First-principles data

## LiTlZnTe2 [C2/m]
r²SCAN+rVV10 results
volume per atom: 28 Å^3/atom

## AlZn<sub>4</sub> [R-3m]
r²SCAN results
volume per atom: 15 Å^3/atom